Simulation summary

PBE+U run on Ca2MnSi2O7 (space group P-421m, #113) finished: total spin moment = 0.00 μB/formula unit
r2SCAN+rVV10 run on HfSnO4 (space group Cmmm) finished: total magnetic moment per formula unit = 0.00 μB
PBEsol run on CoInNi4 (space group Pm) (remark: another spin order may be lower) finished: net moment per formula unit = 3.12 μB
r2SCAN+rVV10 run on Th3U2Pd2Pt13 (space group C2/m, #12) (remark: the magnetic order is undecided) finished: net magnetic moment per f.u. = 4.86 μB